Computed values

When the strontium titanium tantalum oxide Sr₄TiTa₃O₁₂ (Im3̄m) is calculated with r²SCAN, the spectral width of the transparent region above the lowest plasmon frequency is 0.37 eV, the spectral width of the hyperbolic region is 0.00 eV, the C* is 62, the L* is 37, the a* (redness/greenness) is 55 and the CIE 1976 colour parameter b* is 28.
When the erbium bismuth thorium oxide Er₂BiThO₄ (P4/mmm) is calculated with r²SCAN, the spectral width of the transparent region above the lowest plasmon frequency is 0.78 eV, the spectral width of the hyperbolic region is 1.69 eV, the C* is 39, the L* is 44, the a* (redness/greenness) is 39 and the CIE 1976 colour parameter b* is -3.